{"formula": "Zr2Ru3IrSi2Ge", "sg": "Amm2, orthorhombic", "xc": "DFT-r2SCAN", "cell volume per atom [Å³/atom]": 15.2}
{"formula": "PbTi3O7", "sg": "P21/m", "xc": "DFT-r2SCAN", "cell volume per atom [Å³/atom]": 12.2}
{"formula": "Nb6Mo5Cr", "sg": "Immm, orthorhombic", "xc": "DFT-r2SCAN", "cell volume per atom [Å³/atom]": 16.6}
{"formula": "ordered YSn0.75Si1.25", "sg": "C2, monoclinic", "xc": "DFT-HSE06", "cell volume per atom [Å³/atom]": 22.9}
{"formula": "La2Co2PbSi", "sg": "P4mm, tetragonal", "xc": "DFT-PBEsol", "cell volume per atom [Å³/atom]": 21.4}
{"formula": "Sr6In2O", "sg": "Fm-3m, cubic", "case": "uniaxial [111] strain of +1%", "xc": "HSE12s", "cell volume per atom [Å³/atom]": 34.5}
{"formula": "BiCuSeO", "sg": "P4/nmm, tetragonal", "case": "external pressure of 6 GPa", "xc": "LDA+SOC", "cell volume per atom [Å³/atom]": 15.6}
{"formula": "Na4MnGe2Se6", "sg": "C2, monoclinic", "xc": "DFT-r2SCAN", "cell volume per atom [Å³/atom]": 24.2}
{"formula": "Tl2MnPaS4", "sg": "P2/m", "xc": "DFT-r2SCAN", "cell volume per atom [Å³/atom]": 25.0}
{"formula": "HgFeF6", "sg": "P-1, triclinic", "xc": "r2SCAN+U", "cell volume per atom [Å³/atom]": 14.0}
{"formula": "CaCr6Sn", "sg": "R-3", "xc": "DFT-r2SCAN", "cell volume per atom [Å³/atom]": 18.0}
{"formula": "Sc4CO3", "sg": "Pm-3m, cubic", "xc": "DFT-r2SCAN", "cell volume per atom [Å³/atom]": 11.4}
{"formula": "ordered Sn0.2Ge0.8Se0.6Te0.4", "sg": "I4mm, tetragonal", "xc": "DFT-PBEsol", "cell volume per atom [Å³/atom]": 24.8}
{"formula": "ordered TiPtSn0.5Si0.5", "sg": "R3m, rhombohedral", "xc": "revTPSS", "cell volume per atom [Å³/atom]": 18.1}
{"formula": "KZnCdBO3Cl2", "sg": "R3, rhombohedral", "case": "external pressure of 0.5 GPa", "xc": "DFT-HSE06", "cell volume per atom [Å³/atom]": 22.5}
{"formula": "Ba5Sb4", "sg": "Cmce, orthorhombic", "xc": "DFT-r2SCAN", "cell volume per atom [Å³/atom]": 41.6}